At the LDA level, ordered RuCl₁.₅Br₁.₅ [Pm, No. 6] shows a unit cell volume of 356.5 Å³ and a number of atoms in the cell of 16. According to PBEsol, ordered Hf₀.₅Ti₀.₅O₂ [Cmmm, No. 65] has a cell volume V (12 atoms) of 136.1 Å³. At the HSE06 level, Pd2In3 [P63/mmc] shows a cell volume (10 atoms) of 213.7 Å³. According to HSE06, KNaPbHgCl6 [R3] has a conventional cell volume (hexagonal axes, Z = 3) of 884.7 Å³ and a volume per atom of 29.49 Å³.